Simulation summary

PBE0, of the electrons alone, at long wavelengths predicts that rock-salt CaTe has a double refraction of 0.000 and a refr. index of 2.385.
r2SCAN, of the electrons alone, at long wavelengths predicts that B2 Bi1 S4 (P4/nnc) has a double refraction of 0.101 and a refr. index of 2.673.
HSE06, of the electrons alone, at long wavelengths gives Ba1 Ge1 Na2 Te4 (I-42m) a double refraction of 0.029 and a refr. index of 2.552.
HSE06, of the electrons alone, at long wavelengths gives Al1 B1 Ba1 O4 (R3) a double refraction of 0.026 and a refr. index of 1.667.